hybrid DFT (HSE06) predicts that monoclinic gold aluminum sulfide (AuAlS2) [P2/c] has a theoretical widest gap near the Fermi level of 1.319 eV and a theoretical gap between filled and empty levels of 1.319 eV.
GAM predicts that Cs3NbO8 [I-42m] has a theoretical widest gap near the Fermi level of 2.844 eV and a theoretical gap between filled and empty levels of 2.844 eV.
DFT (r2SCAN) gives As_In^{×} in tetragonal In2Ga3As4Sb [I-4m2] (30-atom simulation cell) a theoretical widest gap near the Fermi level of 0.270 eV and a theoretical gap between filled and empty levels of 0.270 eV.
HSE06+D3(BJ) predicts that As_S in rhombohedral Ga2SeS [R-3m] (substitution level 1/8) has a theoretical widest gap near the Fermi level of 1.462 eV and a theoretical gap between filled and empty levels of 0.000 eV.
hybrid DFT (HSE06) predicts that a neutral W vacancy in InGaWO6 [P-421m] (36-atom cell) has a theoretical widest gap near the Fermi level of 2.472 eV, a theoretical gap between filled and empty levels of 2.472 eV, a net spin moment of the cell of 6 μB and a largest spin moment on one atom of 0.892 μB.
hybrid DFT (HSE06) gives v_Ra^{×} in cubic radium lanthanum osmium oxide (Ra2LaOsO6) [Fm-3m] (30-atom simulation cell) (remark: not the ground state; doubtful) a theoretical widest gap near the Fermi level of 0.214 eV.
hybrid DFT (HSE06) gives a neutral F vacancy (next to 1 Cr and 1 Mn) in Cr2MnZnF8 [C2/m] (24-atom cell) (remark: not the ground state) a theoretical widest gap near the Fermi level of 1.292 eV, a theoretical gap between filled and empty levels of 1.292 eV, a net spin moment of the cell of 25 μB and a largest spin moment on one atom of 4.431 μB.
DD-r2SCANH gives orthorhombic magnesium cadmium zinc oxide (Mg3CdZn2O6) [C222] a theoretical widest gap near the Fermi level of 4.472 eV and a theoretical gap between filled and empty levels of 4.472 eV.
hybrid DFT (HSE06) gives Cu substituting for Ag in AgAsO3 [R-3] (1 in 8) (remark: doubtful) a theoretical widest gap near the Fermi level of 1.317 eV.
M05-2X predicts that Gd substituting for In in InSiTe3 [P-31m] (1 in 6) has a theoretical widest gap near the Fermi level of 3.345 eV, a theoretical gap between filled and empty levels of 3.345 eV, a net spin moment of the cell of 7 μB and a largest spin moment on one atom of 7.022 μB.
In experiments on Mg0.5Zn0.5O (alloy), the band gap is 4.5 eV (film). DD-r2SCANH gives v_Zn^{×} (site 1 of 2) in orthorhombic magnesium zinc oxide (MgZnO2) [C222] (24-atom simulation cell) a theoretical widest gap near the Fermi level of 2.739 eV, a theoretical gap between filled and empty levels of 2.739 eV, a net spin moment of the cell of 2 μB and a largest spin moment on one atom of 0.505 μB.
DD-RSH-CAM predicts that a neutral Cr interstitial in K3CrH6 [Fm-3m] (40-atom cell) (remark: doubtful) has a theoretical widest gap near the Fermi level of 2.780 eV.